crystal  symmetry  system  method  result
orthorhombic Sr2LaGaO5  Fmmm, No. 69  Li_Sr, at (x, y, z) = (0.17, 0, 0), Wyckoff 8g  DD-RSH-CAM  (+1/0) charge transition level above the VBM 1.57 eV; (+1/0) charge transition level below the CBM 4.73 eV; (0/-1) charge transition level above the VBM 1.76 eV; (0/-1) charge transition level below the CBM 4.54 eV
tetragonal Ca2SiB2O7  P-42_1m, No. 113  H_i  r2SCAN with HSE06 band edges  (+1/-1) charge transition level above the VBM 4.27 eV; (+1/-1) charge transition level below the CBM 3.45 eV